Calculated properties

crystal & symmetry & method & result \\
\hline
Sr2MnS2F2 & P-4m2 & r²SCAN shifted to the HSE06 gap & onset of direct absorption at 1 per μm 4.00 eV; theoretical onset above band gap 0.16 eV; onset of direct absorption at 10 per μm 4.10 eV; direct absorption at 589 nm 0.00 per μm; efficiency of an ideal solar cell 0.5 μm thick by direct absorption 0.0 % \\
monoclinic Na2PtH2F8 & C2/m, #12 & r²SCAN shifted to the HSE06 gap & onset of direct absorption at 1 per μm 4.85 eV; theoretical onset above band gap 0.08 eV; onset of direct absorption at 10 per μm 7.18 eV; direct absorption at 589 nm 0.00 per μm; efficiency of an ideal solar cell 0.5 μm thick by direct absorption 0.0 % \\
tetragonal NH4KI2 & I41/amd, #141 & r²SCAN shifted to the HSE06 gap & onset of direct absorption at 1 per μm 4.73 eV; theoretical onset above band gap 0.01 eV; onset of direct absorption at 10 per μm 5.49 eV; direct absorption at 589 nm 0.00 per μm; efficiency of an ideal solar cell 0.5 μm thick by direct absorption 0.0 % \\
orthorhombic Na2HBO2 & Cmcm, #63 & r²SCAN shifted to the HSE06 gap & onset of direct absorption at 1 per μm 6.25 eV; theoretical onset above band gap 0.07 eV; onset of direct absorption at 10 per μm 6.43 eV; direct absorption at 589 nm 0.00 per μm; efficiency of an ideal solar cell 0.5 μm thick by direct absorption 0.0 % \\
orthorhombic LaV3O9 & C2221, #20 & r²SCAN shifted to the HSE06 gap & onset of direct absorption at 1 per μm 4.32 eV; theoretical onset above band gap 0.18 eV; onset of direct absorption at 10 per μm 4.75 eV; direct absorption at 589 nm 0.00 per μm; efficiency of an ideal solar cell 0.5 μm thick by direct absorption 0.0 % \\
La2CoTiO6 & P21/c & r²SCAN+U shifted to the HSE06 gap & onset of direct absorption at 1 per μm 3.96 eV; theoretical onset above band gap 0.13 eV; onset of direct absorption at 10 per μm 4.25 eV; direct absorption at 589 nm 0.00 per μm; efficiency of an ideal solar cell 0.5 μm thick by direct absorption 0.0 % \\
rhombohedral NaCu2SbCl6 & R-3, #148 & r²SCAN+rVV10 shifted to the HSE06 gap & onset of direct absorption at 1 per μm 3.51 eV; theoretical onset above band gap 0.28 eV; onset of direct absorption at 10 per μm 3.69 eV; direct absorption at 589 nm 0.00 per μm; efficiency of an ideal solar cell 0.5 μm thick by direct absorption 1.1 % \\
rhombohedral Ag3TiF7 & R3m, #160 & r²SCAN shifted to the HSE06 gap & onset of direct absorption at 1 per μm 3.58 eV; theoretical onset above band gap 0.20 eV; onset of direct absorption at 10 per μm 4.19 eV; direct absorption at 589 nm 0.00 per μm; efficiency of an ideal solar cell 0.5 μm thick by direct absorption 1.0 % \\
C4H10ClF2N & P21/c & r²SCAN+rVV10 shifted to the HSE06 gap & onset of direct absorption at 1 per μm 7.33 eV; theoretical onset above band gap 0.09 eV; onset of direct absorption at 10 per μm 7.62 eV; direct absorption at 589 nm 0.00 per μm; efficiency of an ideal solar cell 0.5 μm thick by direct absorption 0.0 % \\
monoclinic Cs2AgF3 & C2/c, #15 & r²SCAN shifted to the HSE06 gap & onset of direct absorption at 1 per μm 5.10 eV; theoretical onset above band gap 0.74 eV; onset of direct absorption at 10 per μm 6.53 eV; direct absorption at 589 nm 0.00 per μm; efficiency of an ideal solar cell 0.5 μm thick by direct absorption 0.0 % \\
CaCd3Br8 & R-3m & r²SCAN+rVV10 shifted to the HSE06 gap & onset of direct absorption at 1 per μm 4.25 eV; theoretical onset above band gap 0.16 eV; onset of direct absorption at 10 per μm 5.08 eV; direct absorption at 589 nm 0.00 per μm; efficiency of an ideal solar cell 0.5 μm thick by direct absorption 0.0 % \\
rhombohedral ordered Mg0.25Zn0.75CO3 & R-3, #148 & r²SCAN shifted to the HSE06 gap & onset of direct absorption at 1 per μm 7.03 eV; theoretical onset above band gap 1.05 eV; onset of direct absorption at 10 per μm 7.37 eV; direct absorption at 589 nm 0.00 per μm; efficiency of an ideal solar cell 0.5 μm thick by direct absorption 0.0 % \\
RbCaPuBr6 & P-31c & r²SCAN+rVV10 shifted to the HSE06 gap & onset of direct absorption at 1 per μm 5.45 eV; theoretical onset above band gap 1.96 eV; onset of direct absorption at 10 per μm 6.10 eV; direct absorption at 589 nm 0.00 per μm; efficiency of an ideal solar cell 0.5 μm thick by direct absorption 0.1 % \\
tetragonal Rb4AuBrCl2 & I4/mmm, #139 & r²SCAN+rVV10 shifted to the HSE06 gap & onset of direct absorption at 1 per μm 4.37 eV; theoretical onset above band gap 0.14 eV; onset of direct absorption at 10 per μm 4.42 eV; direct absorption at 589 nm 0.00 per μm; efficiency of an ideal solar cell 0.5 μm thick by direct absorption 0.0 % \\
triclinic C24H32Br2N4O6 & P-1, #2 & r²SCAN+rVV10 shifted to the HSE06 gap & onset of direct absorption at 1 per μm 4.22 eV; theoretical onset above band gap 0.00 eV; onset of direct absorption at 10 per μm 4.30 eV; direct absorption at 589 nm 0.00 per μm; efficiency of an ideal solar cell 0.5 μm thick by direct absorption 0.0 % \\
C14H8Cl4N2OS & P-1 & r²SCAN+rVV10 shifted to the HSE06 gap & onset of direct absorption at 1 per μm 3.90 eV; theoretical onset above band gap 0.10 eV; onset of direct absorption at 10 per μm 3.96 eV; direct absorption at 589 nm 0.00 per μm; efficiency of an ideal solar cell 0.5 μm thick by direct absorption 0.1 % \\
monoclinic MnFe3(PO4)4 & Pm, #6 & r²SCAN+U shifted to the HSE06 gap & onset of direct absorption at 1 per μm 2.90 eV; theoretical onset above band gap 0.00 eV; onset of direct absorption at 10 per μm 4.19 eV; direct absorption at 589 nm 0.00 per μm; efficiency of an ideal solar cell 0.5 μm thick by direct absorption 4.8 % \\
C10H12CuN4O6 & P-1 & r²SCAN+rVV10 shifted to the HSE06 gap & onset of direct absorption at 1 per μm 3.64 eV; theoretical onset above band gap 0.00 eV; direct absorption at 589 nm 0.00 per μm; efficiency of an ideal solar cell 0.5 μm thick by direct absorption 0.3 % \\
SrCa5O6 & C2/m & r²SCAN shifted to the HSE06 gap & onset of direct absorption at 1 per μm 5.50 eV; theoretical onset above band gap 0.31 eV; onset of direct absorption at 10 per μm 5.75 eV; direct absorption at 589 nm 0.00 per μm; efficiency of an ideal solar cell 0.5 μm thick by direct absorption 0.0 % \\
monoclinic MnN2Cl2 & C2/m, #12 & r²SCAN+rVV10 shifted to the HSE06 gap & onset of direct absorption at 1 per μm 5.26 eV; theoretical onset above band gap 0.04 eV; onset of direct absorption at 10 per μm 6.81 eV; direct absorption at 589 nm 0.00 per μm; efficiency of an ideal solar cell 0.5 μm thick by direct absorption 0.0 % \\
monoclinic C9H6BrNO & P21/c, #14 & r²SCAN+rVV10 shifted to the HSE06 gap & onset of direct absorption at 1 per μm 3.95 eV; theoretical onset above band gap 0.00 eV; onset of direct absorption at 10 per μm 3.95 eV; direct absorption at 589 nm 0.00 per μm; efficiency of an ideal solar cell 0.5 μm thick by direct absorption 0.0 % \\
orthorhombic ZnNi4O5 & Immm, #71 & r²SCAN+U shifted to the HSE06 gap & onset of direct absorption at 1 per μm 4.72 eV; theoretical onset above band gap 0.86 eV; onset of direct absorption at 10 per μm 4.96 eV; direct absorption at 589 nm 0.00 per μm; efficiency of an ideal solar cell 0.5 μm thick by direct absorption 0.0 % \\
Pu(IO3)4 & P42/n & r²SCAN+rVV10 shifted to the HSE06 gap & onset of direct absorption at 1 per μm 3.56 eV; theoretical onset above band gap 0.30 eV; onset of direct absorption at 10 per μm 5.22 eV; direct absorption at 589 nm 0.00 per μm; efficiency of an ideal solar cell 0.5 μm thick by direct absorption 0.8 % \\
tetragonal SrHg4F10 & I4/m, #87 & r²SCAN shifted to the HSE06 gap & onset of direct absorption at 1 per μm 4.17 eV; theoretical onset above band gap 0.68 eV; onset of direct absorption at 10 per μm 4.95 eV; direct absorption at 589 nm 0.00 per μm; efficiency of an ideal solar cell 0.5 μm thick by direct absorption 0.2 % \\
monoclinic C13H10Cl2N2O & C2/c, #15 & r²SCAN+rVV10 shifted to the HSE06 gap & onset of direct absorption at 1 per μm 4.58 eV; theoretical onset above band gap 0.25 eV; onset of direct absorption at 10 per μm 4.62 eV; direct absorption at 589 nm 0.00 per μm; efficiency of an ideal solar cell 0.5 μm thick by direct absorption 0.0 % \\
monoclinic RaAgBr3 & C2/m, #12 & r²SCAN+rVV10 shifted to the HSE06 gap & onset of direct absorption at 1 per μm 4.09 eV; theoretical onset above band gap 0.23 eV; onset of direct absorption at 10 per μm 5.29 eV; direct absorption at 589 nm 0.00 per μm; efficiency of an ideal solar cell 0.5 μm thick by direct absorption 0.1 % \\
trigonal KBaInF6 & P-31c, #163 & r²SCAN shifted to the HSE06 gap & onset of direct absorption at 1 per μm 7.63 eV; theoretical onset above band gap 0.14 eV; onset of direct absorption at 10 per μm 8.31 eV; direct absorption at 589 nm 0.00 per μm; efficiency of an ideal solar cell 0.5 μm thick by direct absorption 0.0 % \\
monoclinic Bi2(SO4)3 & P21/c, #14 & r²SCAN shifted to the HSE06 gap with spin–orbit coupling & onset of direct absorption at 1 per μm 4.63 eV; theoretical onset above band gap 0.09 eV; onset of direct absorption at 10 per μm 4.71 eV; direct absorption at 589 nm 0.00 per μm; efficiency of an ideal solar cell 0.5 μm thick by direct absorption 0.0 % \\
triclinic C8H3ClO3 & P-1, #2 & r²SCAN+rVV10 shifted to the HSE06 gap & onset of direct absorption at 1 per μm 3.71 eV; theoretical onset above band gap 0.08 eV; onset of direct absorption at 10 per μm 3.88 eV; direct absorption at 589 nm 0.00 per μm; efficiency of an ideal solar cell 0.5 μm thick by direct absorption 0.5 % \\
monoclinic YAgMo2O8 & C2/m, #12 & r²SCAN shifted to the HSE06 gap & onset of direct absorption at 1 per μm 3.97 eV; theoretical onset above band gap 0.29 eV; onset of direct absorption at 10 per μm 4.28 eV; direct absorption at 589 nm 0.00 per μm; efficiency of an ideal solar cell 0.5 μm thick by direct absorption 0.1 % \\
monoclinic CsRbPuO3 & C2/c, #15 & r²SCAN shifted to the HSE06 gap & onset of direct absorption at 1 per μm 2.96 eV; theoretical onset above band gap 0.05 eV; onset of direct absorption at 10 per μm 3.39 eV; direct absorption at 589 nm 0.00 per μm; efficiency of an ideal solar cell 0.5 μm thick by direct absorption 4.7 % \\
monoclinic LiFeW2O8 & C2/c, #15 & r²SCAN+U shifted to the HSE06 gap & onset of direct absorption at 1 per μm 3.77 eV; theoretical onset above band gap 0.04 eV; onset of direct absorption at 10 per μm 4.05 eV; direct absorption at 589 nm 0.00 per μm; efficiency of an ideal solar cell 0.5 μm thick by direct absorption 0.4 % \\